Formula; Symmetry; Theory; Volume [Å³/atom]
orthorhombic Ta₅V; Cmmm; SevenNet-l3i5 (machine-learned potential); 17.6
ScTiAg4; P4/mmm; PBEsol; 17.2